formula & symmetry & theory & imaginary part of the dielectric constant due to interband transitions at 3 eV & imaginary part of the dielectric constant due to interband transitions at 5 eV \\
\hline
V2RuGa & F-43m & r²SCAN & 26 & 9.1 \\
Y$_3$MgAl$_8$ & P3m1, trigonal & r²SCAN & 19 & 6.4 \\